DFT results

* AsIn4P3 (#121), temperature: 300: HSE06 lattice thermal conductivity along c at 300 K by the Boltzmann equation in HSE06 45.32 W/(m K)